DFT results

the Ni-Ag-Al compound NiAgAl2 in Fm-3m, #225 was studied in GAM, where its c44 equals 91.95 GPa and its Hill-averaged Poisson ratio equals 0.324.

Within PET-OMat-S (machine-learned potential), lutetium carbide (Lu2C) in P-3m1, #164 (lattice parameters set to Sc2C values) is found to have a c44 of 12.57 GPa and a Hill-averaged Poisson ratio of 0.364.